r2SCAN predicts that TaMo in Pm-3m has a unit cell volume of 33.23 Å³ and a number of atoms in the cell of 2.
r2SCAN gives alpha-terbium sesquisulfide a unit cell volume of 435.8 Å³ and a number of atoms in the cell of 20.
MS2 predicts that In3N2P in Cm has a unit cell volume of 446.4 Å³ and a number of formula units Z of 4.
PW91 predicts that LiCuCl2 in R-3m has a unit cell volume (hexagonal axes) of 205.0 Å³ and a number of formula units Z of 3.
r2SCAN+rVV10 predicts that C12H11BrN2O2 in P-1 has a unit cell volume (Z = 2) of 571.8 Å³ and a volume per atom of 10.21 Å³.
PBE predicts that PrRu3C2 in P6/mmm has a unit cell volume (Z = 1) of 76.28 Å³.
r2SCAN gives ErTc2 in P63/mmc a unit cell volume of 215.2 Å³, a number of formula units Z of 4 and a volume per atom of 17.93 Å³.
r2SCAN predicts that Cd3HgSb4As2P2 in Cm has a unit cell volume of 592.6 Å³ and a number of formula units Z of 2.
r2SCAN+rVV10 gives K2BaSnTe4 in I-42m a unit cell volume of 590.6 Å³, a number of formula units Z of 2 and a volume per atom of 36.91 Å³.
BLYP gives wilkmanite (trinickel tetraselenide) in C2/m a unit cell volume (14 atoms) of 263.8 Å³.
r2SCAN gives ScCo2B2 in Fddd a unit cell volume (40 atoms) of 440.0 Å³ and a volume per atom of 11.00 Å³.
r2SCAN predicts that Ni5Cu2 in Immm has a unit cell volume (14 atoms) of 150.6 Å³.
r2SCAN gives ScTiTa2C3N in P4/nmm a unit cell volume (Z = 2) of 175.0 Å³.
LDA+SOC predicts that WMoS4 in P-6m2 has a unit cell volume of 102.4 Å³, a number of formula units Z of 1 and a volume per atom of 17.07 Å³.
PET-OMat-S (machine-learned potential) gives Ba2ZnO3 in Cmc21 a unit cell volume (24 atoms) of 459.8 Å³.
PET-OMAD-S (machine-learned potential) predicts that CuAu-ordered AIS has a unit cell volume (4 atoms) of 95.41 Å³.
r2SCAN predicts that Mn4Ni2Al3 in I4/mmm has a unit cell volume of 232.2 Å³, a number of formula units Z of 2 and a volume per atom of 12.90 Å³.
SevenNet-0 (machine-learned potential) gives Ba2CaF6 in Immm a unit cell volume (18 atoms) of 330.9 Å³ and a volume per atom of 18.38 Å³.
LDA gives SrOs2O6 in P63/mcm a unit cell volume (18 atoms) of 238.7 Å³.
WC predicts that YPd2P2 in P4/nmm has a unit cell volume of 167.9 Å³ and a number of formula units Z of 2.
r2SCAN+rVV10 predicts that Y2Ni2S5 in Cmc21 has a unit cell volume (36 atoms) of 639.7 Å³ and a volume per atom of 17.77 Å³.
r2SCAN gives CoNiBeSi2 in P3m1 a unit cell volume of 55.10 Å³, a number of atoms in the cell of 5 and a volume per atom of 11.02 Å³.
r2SCAN+rVV10 gives CsC8Bi3 in P21/m a unit cell volume of 512.9 Å³ and a number of formula units Z of 2.
PET-MAD-S 1.6 (machine-learned potential) gives Ga4AlBSb6 in P3m1 a unit cell volume of 325.5 Å³ and a number of atoms in the cell of 12.